| formula | symmetry | case | functional | remark | result |
|---|---|---|---|---|---|
| m-HfO2 | - | Al atom occupying a Hf lattice site next to a Ca atom occupying a Hf lattice site (Al_Hf–Ca_Hf) | HSE | - | binding energy (positive if they attract) (Fermi level at mid-gap) -0.02 eV; binding energy (positive if they attract) (Fermi level at the conduction band's bottom) -0.02 eV |
| wurtzite GaN | P6_3mc, #186 | S atom occupying a N lattice site next to a Sn atom occupying a Ga lattice site (S_N–Sn_Ga) | HSE | - | binding energy (positive if they attract) (S_N(+1) + Sn_Ga(+1) → S_N–Sn_Ga(+2)) -0.90 eV; binding energy (positive if they attract) (S_N(+1) + Sn_Ga(+1) + e⁻ → S_N–Sn_Ga(+1)) -0.75 eV |
| corundum (Al2O3) | - | Mg atom occupying an Al lattice site next to an Al vacancy (Mg_Al–V_Al) | HSE | Mg_Al–v_Al can rearrange into a lower defect; v_Al can rearrange into a lower defect | binding energy (positive if they attract) (Mg_Al(-1) + v_Al(0) → Mg_Al–v_Al(-1)) 0.23 eV; binding energy (positive if they attract) (Mg_Al(-1) + v_Al(-1) → Mg_Al–v_Al(-2)) -0.06 eV; binding energy (positive if they attract) (Mg_Al(-1) + v_Al(-2) → Mg_Al–v_Al(-3)) -0.29 eV |
| zinc-blende ZnS | F-43m | Al on Zn's site next to Na on Zn's site | r²SCAN | - | binding energy (positive if they attract) (Al_Zn(+1) + Na_Zn(-1) → Al_Zn–Na_Zn(0)) 0.49 eV |
| GaInO4Zn | P2/m, #10 | W atom occupying an In lattice site next to a Zn vacancy (W_In–V_Zn), modeled as an ordered alloy | PBE0 | - | binding energy (positive if they attract) (W_In(+2) + v_Zn(-2) → W_In–v_Zn(0)) 1.67 eV |
| zinc-blende Si0.5Ge0.5 | F-43m, #216 | B atom occupying a Si lattice site next to a Ga atom occupying a Si lattice site (B_Si–Ga_Si), modeled as an ordered alloy | r²SCAN | B_Si–Ga_Si(-2) can rearrange into a lower defect; B_Si(-1) can rearrange into a lower defect | binding energy (positive if they attract) (B_Si(-1) + Ga_Si(-1) → B_Si–Ga_Si(-2)) -0.27 eV |
| monoclinic Ga2O3 | - | Fe atom occupying a Ga lattice site next to an In atom occupying a Ga lattice site (Fe_Ga–In_Ga) | r²SCAN | - | binding energy (positive if they attract) (Fe_Ga(+1) + In_Ga(0) → Fe_Ga–In_Ga(+1)) 0.00 eV; binding energy (positive if they attract) (Fe_Ga(0) + In_Ga(0) → Fe_Ga–In_Ga(0)) 0.00 eV; binding energy (positive if they attract) (Fe_Ga(-1) + In_Ga(0) → Fe_Ga–In_Ga(-1)) 0.02 eV |
| N2OSi2 | Cmc2_1, #36 | P atom occupying a Si lattice site next to a P atom occupying a Si lattice site (P_Si–P_Si) | HSE | some electrons of P_Si–P_Si(-4) may be the host's own; P_Si–P_Si(-4) may not be converged; some electrons of P_Si(-3) may be the host's own | binding energy (positive if they attract) (P_Si(-3) + P_Si(-1) → P_Si–P_Si(-4)) -0.28 eV |